DFT results

We ran HSE12s on MgPbSi2Sb4 (I-4) (constrained to the MgCdSi2Sb4 lattice) and found that its calculated band gap is 0.0 eV. We ran DFT-r2SCAN on a (11-20)-oriented surface of MgInAlF6 (P312) (F-terminated, with F and F beneath) and found that its tensile surface stress averaged over directions is 0.2 N/m. We ran r2SCAN with HSE06 band edges on Al vacancy in zinc-blende AlAs (F-43m) (in the growth that favours it most) and found that its formation energy with Fermi level in mid gap is 2.96 eV. We ran DFT-r2SCAN on YbAuSb (P63mc) and found that its absorption of a small sphere in water (400 to 700 nm) is 8.1 μm²/μm³ and its absorption of a small sphere in water (700 to 1350 nm) is 4.3 μm²/μm³. When a (10-10)-oriented surface of CaNiAl9 (P63/mmc) (terminated by half a plane of Ca, with Al beneath) is calculated with DFT-r2SCAN, the work function is 3.2 eV. We ran DFT-r2SCAN on La3MgAg (Cmcm) and found that its energy of formation is -0.1 eV per atom. When gadolinium sesquitelluride (Pnma) is calculated with r2SCAN+rVV10 shifted to the HSE06 gap, the calculated onset above band gap is 0.62 eV, the onset of direct absorption at 10 per μm is 1.80 eV, the direct absorption at 589 nm is 17 per μm and the efficiency of an ideal solar cell 0.5 μm thick by direct absorption is 9.1 %. We ran DFT-r2SCAN on KPuTiO6 (P-31c) and found that its electron mass (in the ab plane) is 26 m_e.